crystal & space group & theory & result \\
\hline
tetragonal CrMn2Rh & P4/mmm, #123 & r2SCAN+SOC & magnetic anisotropy constant K -0.77 MJ/m³; magnetocrystalline anisotropy energy -0.090 meV per magnetic atom; magnetization due to electron spin 1.05 T \\
monoclinic NaFeAuI5 & C2/c, #15 & r2SCAN+SOC & magnetic anisotropy constant K 0.19 MJ/m³; magnetocrystalline anisotropy energy 0.37 meV per magnetic atom \\
hexagonal Nb6FeAs2 & P-62m, #189 & r2SCAN+SOC & magnetic anisotropy constant K 0.13 MJ/m³; magnetocrystalline anisotropy energy 0.12 meV per magnetic atom \\
monoclinic HfZrFe & C2/m, #12 & r2SCAN+SOC & magnetic anisotropy constant K 1.74 MJ/m³; magnetocrystalline anisotropy energy 0.61 meV per magnetic atom \\
Fe5Rh6Cu & Cmmm & r2SCAN+SOC & magnetic anisotropy constant K 0.29 MJ/m³; magnetocrystalline anisotropy energy 0.057 meV per magnetic atom; anisotropy field 0.43 T; magnetic hardness parameter κ 0.36; theoretical maximum energy product 425 kJ/m³; magnetization due to electron spin 1.67 T \\
Ni12Zn3Ga & P4/mmm & r2SCAN+SOC & magnetic anisotropy constant K -0.037 MJ/m³; magnetocrystalline anisotropy energy -0.0034 meV per magnetic atom; magnetization due to electron spin 0.35 T \\
orthorhombic LiFePtO4 & Imma, #74 & r2SCAN+SOC & magnetic anisotropy constant K 1.51 MJ/m³; magnetocrystalline anisotropy energy 0.73 meV per magnetic atom \\
rhombohedral Ta2V3Fe & R-3m, #166 & r2SCAN+SOC & magnetic anisotropy constant K -3.64 MJ/m³; magnetocrystalline anisotropy energy -2.0 meV per magnetic atom \\
rhombohedral Cr2(CN2)3 & R-3c, #167 & r2SCAN+SOC & magnetic anisotropy constant K -0.14 MJ/m³; magnetocrystalline anisotropy energy -0.055 meV per magnetic atom; magnetization due to electron spin 0.57 T \\
tetragonal Mo2CoRu & I4/mmm, #139 & r2SCAN+SOC & magnetic anisotropy constant K 0.073 MJ/m³; magnetocrystalline anisotropy energy 0.025 meV per magnetic atom \\
SrMnF5 & C2/c & r2SCAN+SOC & magnetic anisotropy constant K 0.65 MJ/m³; magnetocrystalline anisotropy energy 0.46 meV per magnetic atom \\
rhombohedral ScTaMn4 & R3m, #160 & r2SCAN+SOC & magnetic anisotropy constant K 3.30 MJ/m³; magnetocrystalline anisotropy energy 0.46 meV per magnetic atom; anisotropy field 15 T; magnetic hardness parameter κ 3.75; theoretical maximum energy product 59 kJ/m³; magnetization due to electron spin 0.54 T \\
monoclinic Cs2TcBr2Cl4 & C2/m, #12 & r2SCAN+SOC & magnetic anisotropy constant K 0.083 MJ/m³; magnetocrystalline anisotropy energy 0.14 meV per magnetic atom \\
tetragonal ScMnAl5 & P4/mmm, #123 & r2SCAN+SOC & magnetic anisotropy constant K 0.16 MJ/m³; magnetocrystalline anisotropy energy 0.12 meV per magnetic atom \\
MnCuAu5 & P4/mmm & r2SCAN+SOC & magnetic anisotropy constant K 0.85 MJ/m³; magnetocrystalline anisotropy energy 0.64 meV per magnetic atom \\
tetragonal Ti2V2Ru & I4/mmm, #139 & r2SCAN+SOC & magnetic anisotropy constant K 0.070 MJ/m³; magnetocrystalline anisotropy energy 0.016 meV per magnetic atom \\
CrRhIr6 & P4/mmm & r2SCAN+SOC & magnetic anisotropy constant K 0.65 MJ/m³; magnetocrystalline anisotropy energy 0.45 meV per magnetic atom \\
tetragonal VCr2Rh9 & P4/mmm, #123 & r2SCAN+SOC & magnetic anisotropy constant K -0.17 MJ/m³; magnetocrystalline anisotropy energy -0.056 meV per magnetic atom \\
trigonal SrFeRhO6 & P312, #149 & r2SCAN+SOC & magnetic anisotropy constant K -6.02 MJ/m³; magnetocrystalline anisotropy energy -2.2 meV per magnetic atom \\
hexagonal MnIrGe & P-62m, #189 & r2SCAN+SOC & magnetic anisotropy constant K -3.78 MJ/m³; magnetization due to electron spin 1.04 T \\
FeZn3 & P63/mmc & r2SCAN+SOC & magnetic anisotropy constant K 0.24 MJ/m³; magnetocrystalline anisotropy energy 0.079 meV per magnetic atom; anisotropy field 2.5 T; magnetic hardness parameter κ 2.30; theoretical maximum energy product 11 kJ/m³; magnetization due to electron spin 0.24 T \\
tetragonal Ru2MnAl & P4/mmm, #123 & r2SCAN+SOC & magnetic anisotropy constant K 0.99 MJ/m³; magnetocrystalline anisotropy energy 0.33 meV per magnetic atom \\
CrSnSe3 & R-3 & r2SCAN+SOC & magnetic anisotropy constant K -0.14 MJ/m³; magnetocrystalline anisotropy energy -0.11 meV per magnetic atom; magnetization due to electron spin 0.24 T \\
trigonal MnTi5S10 & P-3m1, #164 & r2SCAN+SOC & magnetic anisotropy constant K -0.18 MJ/m³; magnetization due to electron spin 0.12 T \\